First-principles data

crystal	symmetry	method	position of the lowest unoccupied 4f level (r2SCAN+U) [eV]	uppermost filled 4f level position calculated with r2SCAN + Hubbard U [eV]
tetragonal KEu2Ta3O10	No. 123	r²SCAN+U, with Eu²⁺ and U = 5 eV	12.7	2.0